Calculated properties

Compound  Symmetry  Case  Theory  Remark  Result
Ag2InAl  #12  -  r2SCAN  -  Re(ε) at 633 nm -17; imaginary part of the relative permittivity at 633 nm 17
CuRhNi2Al2  #38  -  LDA  -  density of states within about 0.2 eV of the Fermi energy 0.486 states/eV per atom
Mg4MnSe2Te3  #44  -  TASK  not the ground state  maximum atom-resolved spin moment 4.562 μB
PbEuZr2O6  Imm2  -  r2SCAN shifted to the HSE06 gap  -  a-axis refractive index at 589 nm 2.54; refractive index along the b axis at 589 nm 2.53; n (E ∥ c, λ = 589 nm) 2.52
Ruddlesden–Popper Ba3Sn2O7  -  Ba vacancy (V(Ba)), 4e (0, 0, 0.19)  HSE06  further charges may be stable  (+2/-1) level relative to the valence band maximum 0.56 eV; (+2/-1) level's depth below the conduction band minimum 2.98 eV; (-1/-2) level relative to the valence band maximum 0.83 eV; (-1/-2) level's depth below the conduction band minimum 2.71 eV
RbBeCmF6  #11  -  r2SCAN  -  Rb 4p electron count per atom (filled states) 5.9; rubidium 4p band centre (filled states only, valence band top at zero) -8.55 eV; Cm 6d orbital occupancy per atom 0.9; centroid of the occupied Cm 6d PDOS (VBM set to zero) -4.10 eV; Cm 5f orbital occupancy per atom 7.1; centroid of the occupied Cm 5f PDOS (VBM set to zero) -0.19 eV
Sc3HfIn4  #51  -  r2SCAN  -  ⟨V_Bader⟩(Sc) 13.7 Å^3; ⟨V_Bader⟩(Hf) 20.9 Å^3; ⟨V_Bader⟩(In) 28.7 Å^3
BaZr0.905Sn0.095O3  Pm-3m  random alloy  r2SCAN  -  mixing energy -4.9 meV/atom; symmetric Margules parameter W -0.285 eV per shared site; ρ_calc 6.27 g/cm³; excess volume over the linear Vegard interpolation between end members 0.0 %